Computed values

Ca2Al2Sn2O9 (space group Pbcn) was studied in r2SCAN, where its a-axis hole effective mass equals 3.8 m_e, its effective hole mass parallel to b equals 6.0 m_e and its hole effective mass along [001] equals 13 m_e.
Within r²SCAN+rVV10, Tl2HgPdCl6 (space group C2/m) is found to have a valence-band hole effective mass at an angle of 4° to the reciprocal axis c* of 0.99 m_e, an effective hole mass parallel to b of 3.6 m_e and a m* of holes at 4° from the a-axis of 5.6 m_e.